Computed values

intermetallic LaCeBe26 (space group F432, cubic) by r2SCAN => distance to the convex hull 0.0 meV per atom, cohesive energy 3.96 eV per atom, N(EF) 0.28 per eV per atom, bare electronic specific heat coefficient γ 18.2 mJ/(mol K²), crystal density 3.07 g cm⁻³
Ba2SiSe2S2 (space group P21/m, monoclinic) by r2SCAN+rVV10 => vibrational entropy S_vib at T = 50 K 44.1 J/(mol K), vibrational entropy S_vib at T = 100 K 108.5 J/(mol K), vibrational entropy S_vib at T = 200 K 199.5 J/(mol K), vibrational entropy S_vib at T = 298 K 261.1 J/(mol K), vibrational entropy S_vib at T = 600 K 377.3 J/(mol K), vibrational entropy S_vib at T = 1000 K 465.5 J/(mol K)